{"compound": "Ba2MgHfSe5", "space_group": "Cmc21", "method": "r2SCAN+rVV10", "unit cell volume [Å³]": 1018, "number of atoms in the cell": 36}
{"compound": "rhombohedral B6Co2La5", "space_group": "R-3m", "method": "r2SCAN", "unit cell volume (hexagonal axes, Z = 3) [Å³]": 664.6}
{"compound": "cubic GeTe", "space_group": "Fm-3m", "method": "PET-OMat-S (machine-learned potential)", "unit cell volume (8 atoms) [Å³]": 216.1}
{"compound": "tetragonal O6Sc2Sr3", "space_group": "I4/mmm", "method": "optPBE-vdW", "unit cell volume [Å³]": 339.4, "number of formula units Z": 2, "volume per atom [Å³]": 15.43}
{"compound": "tetragonal PPdRu", "space_group": "P4/nmm", "method": "r2SCAN", "unit cell volume [Å³]": 88.50, "number of atoms in the cell": 6, "volume per atom [Å³]": 14.75}
{"compound": "monoclinic InO4Os", "space_group": "P21/c", "method": "r2SCAN", "unit cell volume [Å³]": 143.5, "number of formula units Z": 2, "volume per atom [Å³]": 11.96}
{"compound": "hexagonal GeSn", "space_group": "P63mc", "method": "PBE", "unit cell volume [Å³]": 121.8, "number of atoms in the cell": 4, "volume per atom [Å³]": 30.45}
{"compound": "monoclinic Cd2S3Se3Sn4", "space_group": "P2/m", "method": "PBEsol", "unit cell volume [Å³]": 286.0, "number of formula units Z": 1}
{"compound": "cubic Cl6GeTl2", "space_group": "Fm-3m", "method": "r2SCAN+rVV10", "unit cell volume [Å³]": 904.3, "number of formula units Z": 4}
{"compound": "monoclinic Co3Fe2Ni", "space_group": "C2/m", "method": "PET-OMat-S (machine-learned potential)", "unit cell volume [Å³]": 133.8, "number of formula units Z": 2, "volume per atom [Å³]": 11.15}
{"compound": "rhombohedral chromium silicon tritelluride", "space_group": "R-3", "method": "r2SCAN+D3(BJ)", "unit cell volume (hexagonal axes, Z = 6) [Å³]": 830.6}
{"compound": "monoclinic FH4Na5", "space_group": "C2/m", "method": "r2SCAN+D3(BJ)-ATM", "unit cell volume (20 atoms) [Å³]": 260.8, "volume per atom [Å³]": 13.04}
{"compound": "orthorhombic Ba2GaZn3", "space_group": "Pmm2", "method": "r2SCAN", "remark": "doubtful: it relaxed to a cell whose proportions differ from the given one's by over 8%", "unit cell volume [Å³]": 171.8, "number of formula units Z": 1}
{"compound": "monoclinic Hf3Ni2Si4V", "space_group": "Cm", "method": "r2SCAN", "unit cell volume [Å³]": 296.2, "number of formula units Z": 2}
{"compound": "Zr3Te", "space_group": "I-4", "method": "r2SCAN", "unit cell volume (Z = 8) [Å³]": 735.0}
{"compound": "monoclinic AlGaSeTe2", "space_group": "Cc", "method": "r2SCANh+SOC", "unit cell volume (20 atoms) [Å³]": 606.8}